Calculated properties

When Ti2HfN4 (Cmcm, orthorhombic) is calculated with DFT-PBEsol, the unit cell volume (28 atoms) is 282.8 Å³ and the volume per atom is 10.10 Å³.
We ran vdW-DF3-opt2 on LiV3O8 (P21/m) and found that its unit cell volume (Z = 2) is 268.3 Å³.